Computed values

At the r²SCAN level, Ti6CuGa (No. 156) shows a density of 5.41 g/cm³, an energy above competing phases of 73 meV/atom, a cohesive energy of 4.50 eV/atom and a states at Fermi level of 0.80 per eV per atom. At the r2SCAN shifted to the HSE06 gap level, CaMnOSe (No. 29) shows a refractive index at long wavelengths of 2.16, an electronic permittivity of 4.67, a refractive index at 589 nm of 2.25, a birefringence at long wavelengths of 0.053, a birefringence at 589 nm of 0.066 and a Abbe number of 16. According to GGA-PBEsol, LaAuSb2 (No. 129) has a lowest optical phonon at the zone centre (negative if imaginary) of 38.66 cm⁻¹. At the r2SCAN+U shifted to the HSE06 gap level, ZrV3O9 (Cc) shows a calculated onset above band gap of 0.28 eV, an onset of direct absorption at 10 per μm of 2.31 eV, a direct absorption at 589 nm of 4.4 per μm and an efficiency of an ideal solar cell 0.5 μm thick by direct absorption of 19.1 %. At the r²SCAN level, Hf2OsPdP2 (P-4m2) shows a bulk modulus of 172 GPa. At the HSE level, Zr2GeN (No. 194) shows a bulk modulus of 171 GPa. At the r2SCAN+rVV10 shifted to the HSE06 gap level, KNaPo (Pnma) shows a calculated onset above band gap of 0.10 eV, an onset of direct absorption at 10 per μm of 3.12 eV, a direct absorption at 589 nm of 2.2 per μm and an efficiency of an ideal solar cell 0.5 μm thick by direct absorption of 21.4 %. According to the RPA on formation and cohesion (on r2SCAN's orbitals), BaZn2O3 (No. 36) has a formation energy by the RPA of -2.11 eV per atom and a cohesive energy by the RPA of 4.01 eV per atom. According to r2SCAN+rVV10, InGa3N4 (010) [wurtzite (11-20)] deposited on CrCl3 (0001) has a work of separation of 0.289 J/m², a shortest distance across of 3.03 Å and an interface dipole of 0.196 eV. At the r2SCAN+rVV10 level, MoP (0001) deposited on CaNb2O6 (100) shows a shortest distance across of 1.92 Å and an interface dipole of 3.82 eV. At the HSEsol+SOC level, BaZnP (110) (No. 12) (11.7 Å film) shows a calculated band gap of 0.58 eV. According to r²SCAN, Sn2PbSi (No. 122) (+1% uniaxial strain along [110]) has a lowest optical phonon at the zone centre (negative if imaginary) of 34.89 cm⁻¹. At the r²SCAN level, KNaThF6 (No. 147) shows a bulk modulus of 46 GPa. According to PET-MAD-S 1.6 (machine-learned potential), V5Ru (No. 65) has a bulk modulus of 157 GPa. At the r²SCAN level, Y9In3O2 (P-3m1) (+5.4% shear strain between [11-20] and [1-100]) shows a mean distance to the nearest neighbour of 2.594 Å, a shortest distance from Y to its first shell of neighbours of 2.341 Å and a longest distance from Y to its first shell of neighbours of 2.446 Å. At the r2SCAN+U+rVV10 level, Fr2KMoCl6 (Fm-3m) shows a mean field temperature of 2.8 K, a Curie Weiss temperature of -8.5 K, a magnon bandwidth of 0.98 meV and a fastest magnon speed of 0.80 km/s. According to rVV10, a two-dimensional crystal of Sb2Te5 (No. 12) (1 layer) has a surface ionization energy of 5.27 eV. At the r²SCAN level, CaCdGe (No. 189) shows an absorption of a small sphere in water (400 to 700 nm) of 12 μm²/μm³ and an absorption of a small sphere in water (700 to 1350 nm) of 1.4 μm²/μm³. At the r2SCAN+rVV10 level, Cs6BrCl5 (C2/m) shows a field gradient Vzz (Br) of -0.22 ×10²¹ V/m², a field gradient's asymmetry (Br) of 0.09, a quadrupole coupling size (Br) of 1.67 MHz and a highest NQR line (Br) of 0.837 MHz. According to r²SCAN, Rh3Zn3Ga (No. 65) has an interband ε2 (0.5 eV) of 22, an interband ε2 (0.75 eV) of 16, an interband ε2 (1 eV) of 17, an interband ε2 (1.25 eV) of 18, an interband ε2 (1.5 eV) of 19 and an interband ε2 (2 eV) of 18. According to GGA-PBEsol, Y2PaTc2 (No. 15) has a volume of 22.3 Å³ per atom. At the r2SCAN+rVV10 with HSE06 band edges level, P4/nmm NdOBr(001) on P63/mmc MoSe2(0001) (remark: 4f levels left out) shows a valence offset (film less substrate) of -2.32 eV and a conduction offset (film less substrate) of 1.77 eV. According to r2SCAN+U, Mg3FeAl8Si10O36 (No. 5) has a magnetisation of 0.060 T. According to HSE, Ag2GeO3 (100) (No. 36) (9.7 Å film) has a calculated band gap of 2.14 eV. Measurements on bulk Ag2GeO3 (phase not stated) find a band gap of 1.8 eV.